With r2SCAN+rVV10, we obtain for C₁₂H₂₀N₆O₈S₂Zn (C2/m) an effective mass mn* for electrons 6° away from the c axis of 2.5 m_e, an electron effective mass along [010] of 6.0 m_e and an electron mass in a direction 6° away from the perpendicular to the b–c plane of 11 m_e. Calculations on ZrTaS4 (P2/m) with r2SCAN+rVV10 yield a DOS at the Fermi level of 0.36 per eV per atom. Calculations on NbVCo₂Si₂ (Pm) with r²SCAN yield an energy above the convex hull of 56 meV/atom, an E_coh of 5.54 eV/atom and a crystal density of 6.36 g/cm^3. With AM05, we obtain for magnesium metagermanate ilmenite an electron effective mass m* of 0.35 m_e. Calculations on Ca₃Al₂Sb₄ (C2/c) with r2SCAN with the gap of HSE06, with independent particles yield an optical constant k of the film at 365 nm of 2.27 and a refractive index n of the film at 365 nm of 3.82. Calculations on a-CoSiB (atomic ratio Co:Si:B = 67:9:24) with r²SCAN (remark: a learned potential made the glass) yield a volumetric mass density of 7.80 g/cm^3. With PET-OMat-S (machine-learned potential), we obtain for ScCu₂GaO₄ (P3̄m1) a lowest optical phonon frequency at Γ (imaginary shown as negative) of 45.83 1/cm, an orientation-averaged phonon thermal conductivity at 300 K of 11.71 W m-1 K-1, a lattice thermal conductivity κ⊥ (normal to c) at 300 K of 9.567 W m-1 K-1, a lattice thermal conductivity in the c direction at 300 K of 16.01 W m-1 K-1 and an isotropic average of the lattice thermal conductivity tensor at 300 K in the absence of isotopic disorder of 11.88 W m-1 K-1. Calculations on LaCu3Al2 (Cmcm) with r²SCAN yield an EFG tensor eigenvalue Vzz for La of -4.36 ×10²¹ V/m², an asymmetry parameter η of the La EFG tensor of 0.89, an abs(CQ) for La of 21.7 MHz, a highest ν_NQR(La) of 4.26 MHz, an EFG tensor eigenvalue Vzz for Al of -0.71 ×10²¹ V/m² and an asymmetry parameter η of the Al EFG tensor of 0.52.